DFT results

- cobaltite (cobalt sulfarsenide): r2SCAN + spin-orbit coupling (remark: The undoped crystal's own electrons and holes change the coefficient by 10 μV/K or more up to 10¹⁸ per cm³ at 900 K, and the second set's often at heavier doping and lower temperature too. Those values hang on the gap, and on giving electrons and holes the same relaxation time. r2SCAN usually makes a gap too narrow. HSE06 gives these bands a gap of 1.73 eV) undoped conductivity over relaxation time (600 K) 0.00053 ×10¹⁸ per Ω m s, undoped conductivity over relaxation time (900 K) 0.033 ×10¹⁸ per Ω m s
- 1T-ZrS2 (P-3m1): HSE06 + spin-orbit coupling undoped conductivity over relaxation time (900 K) 0.00066 ×10¹⁸ per Ω m s
- ZnInPS (R3m): r2SCAN + spin-orbit coupling undoped conductivity over relaxation time (a, 600 K) 2.9e-05 ×10¹⁸ per Ω m s, undoped conductivity over relaxation time (a, 900 K) 0.0029 ×10¹⁸ per Ω m s, undoped conductivity over relaxation time (c, 600 K) 2.3e-05 ×10¹⁸ per Ω m s, undoped conductivity over relaxation time (c, 900 K) 0.0023 ×10¹⁸ per Ω m s
- Sr2Pb (Pnma): HSE06 + spin-orbit coupling undoped conductivity over relaxation time (a, 300 K) 0.12 ×10¹⁸ per Ω m s, undoped conductivity over relaxation time (a, 600 K) 0.94 ×10¹⁸ per Ω m s, undoped conductivity over relaxation time (a, 900 K) 2.0 ×10¹⁸ per Ω m s, undoped conductivity over relaxation time (b, 600 K) 0.51 ×10¹⁸ per Ω m s, undoped conductivity over relaxation time (b, 900 K) 1.5 ×10¹⁸ per Ω m s
- GaMgTm (P$\bar{6}$2m): r2SCAN + spin-orbit coupling (remark: The undoped crystal's own electrons and holes change the coefficient by 10 μV/K or more up to 10²⁰ per cm³ at 300 K, up to 10²¹ at 600 K and up to 10²¹ at 900 K, and the second set's often at heavier doping and lower temperature too. Those values, of which some even have their sign reversed, hang on the overlap, and on giving electrons and holes the same relaxation time. r2SCAN can close a real gap. In the DFT code and without spin-orbit coupling, HSE06 gives these bands no gap) undoped conductivity over relaxation time (300 K) 66 ×10¹⁸ per Ω m s, undoped conductivity over relaxation time (600 K) 67 ×10¹⁸ per Ω m s, undoped conductivity over relaxation time (900 K) 70 ×10¹⁸ per Ω m s
- hafnium(IV) nitride (C2/m): HSE06 + spin-orbit coupling undoped conductivity over relaxation time (best conducting, 900 K) 0.00017 ×10¹⁸ per Ω m s, undoped conductivity over relaxation time (second, 900 K) 9.5e-05 ×10¹⁸ per Ω m s, undoped conductivity over relaxation time (third, 900 K) 4.1e-05 ×10¹⁸ per Ω m s
- BiInS$_{2}$ (R$\bar{3}$m): HSE06 + spin-orbit coupling undoped conductivity over relaxation time (300 K) 300 ×10¹⁸ per Ω m s, undoped conductivity over relaxation time (600 K) 300 ×10¹⁸ per Ω m s, undoped conductivity over relaxation time (900 K) 300 ×10¹⁸ per Ω m s
- calcium nitride (R$\bar{3}$c): r2SCAN + spin-orbit coupling (remark: The undoped crystal's own electrons and holes change the coefficient by 10 μV/K or more up to 10¹⁸ per cm³ at 900 K, and the second set's often at heavier doping and lower temperature too. Those values hang on the gap, and on giving electrons and holes the same relaxation time. r2SCAN usually makes a gap too narrow. HSE06 gives these bands a gap of 1.72 eV) undoped conductivity over relaxation time (a, 900 K) 0.0082 ×10¹⁸ per Ω m s, undoped conductivity over relaxation time (c, 900 K) 0.013 ×10¹⁸ per Ω m s
- Ag$_{2}$O$_{2}$Pd (Immm): HSE06 + spin-orbit coupling undoped conductivity over relaxation time (600 K) 0.00017 ×10¹⁸ per Ω m s, undoped conductivity over relaxation time (900 K) 0.011 ×10¹⁸ per Ω m s
- silicon monosulfide (Cmc2$_{1}$): r2SCAN + spin-orbit coupling (remark: The undoped crystal's own electrons and holes change the coefficient by 10 μV/K or more up to 10¹⁹ per cm³ at 600 K and up to 10¹⁹ at 900 K, and the second set's often at heavier doping and lower temperature too. Those values, of which some even have their sign reversed, hang on the gap, and on giving electrons and holes the same relaxation time. r2SCAN usually makes a gap too narrow. HSE06 gives these bands a gap of 0.83 eV) undoped conductivity over relaxation time (c, 300 K) 0.0060 ×10¹⁸ per Ω m s, undoped conductivity over relaxation time (c, 600 K) 0.49 ×10¹⁸ per Ω m s, undoped conductivity over relaxation time (c, 900 K) 2.7 ×10¹⁸ per Ω m s
- Li4Ba3Sb4 (Immm): r2SCAN + spin-orbit coupling (remark: The undoped crystal's own electrons and holes change the coefficient by 10 μV/K or more up to 10²⁰ per cm³ at 300 K, up to 10²⁰ at 600 K and up to 10²⁰ at 900 K, and the second set's often at heavier doping and lower temperature too. Those values, of which some even have their sign reversed, hang on the overlap, and on giving electrons and holes the same relaxation time. r2SCAN can close a real gap. HSE06 gives these bands a gap of 0.02 eV) undoped conductivity over relaxation time (300 K) 11 ×10¹⁸ per Ω m s, undoped conductivity over relaxation time (600 K) 15 ×10¹⁸ per Ω m s, undoped conductivity over relaxation time (900 K) 19 ×10¹⁸ per Ω m s
- LaPdScSe$_{3}$ (P2$_{1}$/m): r2SCAN + spin-orbit coupling (remark: The undoped crystal's own electrons and holes change the coefficient by 10 μV/K or more up to 10²⁰ per cm³ at 300 K, up to 10²⁰ at 600 K and up to 10²⁰ at 900 K, and the second set's often at heavier doping and lower temperature too. Those values, of which some even have their sign reversed, hang on the overlap, and on giving electrons and holes the same relaxation time. r2SCAN can close a real gap. HSE06 gives these bands a gap of 0.21 eV) undoped conductivity over relaxation time (third, 300 K) 0.69 ×10¹⁸ per Ω m s, undoped conductivity over relaxation time (third, 600 K) 0.99 ×10¹⁸ per Ω m s, undoped conductivity over relaxation time (third, 900 K) 1.3 ×10¹⁸ per Ω m s
- As$_{2}$OSr$_{4}$ (I4/mmm): HSE06 + spin-orbit coupling undoped conductivity over relaxation time (a, 900 K) 0.00015 ×10¹⁸ per Ω m s, undoped conductivity over relaxation time (c, 900 K) 4.5e-05 ×10¹⁸ per Ω m s
- Ag$_{2}$GeMgSe$_{4}$ (I$\bar{4}$): HSE06 + spin-orbit coupling undoped conductivity over relaxation time (900 K) 0.00040 ×10¹⁸ per Ω m s
- CuGeInSe$_{4}$ (I$\bar{4}$): HSE06 + spin-orbit coupling undoped conductivity over relaxation time (a, 900 K) 0.00020 ×10¹⁸ per Ω m s, undoped conductivity over relaxation time (c, 900 K) 0.00012 ×10¹⁸ per Ω m s
- As$_{3}$Cd$_{2}$PSn$_{2}$ (C2): r2SCAN + spin-orbit coupling (remark: The undoped crystal's own electrons and holes change the coefficient by 10 μV/K or more up to 10¹⁸ per cm³ at 300 K, up to 10¹⁹ at 600 K and up to 10¹⁹ at 900 K, and the second set's often at heavier doping and lower temperature too. Those values, of which some even have their sign reversed, hang on the gap, and on giving electrons and holes the same relaxation time. r2SCAN usually makes a gap too narrow. HSE06 gives these bands a gap of 0.50 eV) undoped conductivity over relaxation time (best conducting, 300 K) 0.045 ×10¹⁸ per Ω m s, undoped conductivity over relaxation time (best conducting, 600 K) 0.48 ×10¹⁸ per Ω m s, undoped conductivity over relaxation time (best conducting, 900 K) 1.3 ×10¹⁸ per Ω m s, undoped conductivity over relaxation time (second, 300 K) 0.034 ×10¹⁸ per Ω m s, undoped conductivity over relaxation time (second, 600 K) 0.39 ×10¹⁸ per Ω m s, undoped conductivity over relaxation time (second, 900 K) 1.1 ×10¹⁸ per Ω m s